DFT results

compound, space group, method, remark, ΔHf [eV/atom]
InSbSe, Pnma, r2SCAN+rVV10, -, -0.42
hexagonal Zr3N2S, P63/mmc, revTPSS, doubtful: it includes the strain energy of another functional's geometry, -1.79
triclinic Li2BaTcCl8, P-1, r2SCAN+rVV10, -, -1.86
tetragonal LaCuSi, P4/nmm, PBEsol, -, -0.59
tetragonal Sr2Rh3CuSn4, P-4m2, r2SCAN, -, -0.57
triclinic W6Mn23, P1, r2SCAN, -, 0.13
tetragonal Sr2Zn7Ga, P-4m2, r2SCAN, -, -0.28
orthorhombic CaNiGa, Pnma, r2SCAN, -, -0.42